## BiI2SbTe2 (Pm)
DFT (LDA) results
unit cell volume: 211.7 Å³
number of formula units Z: 1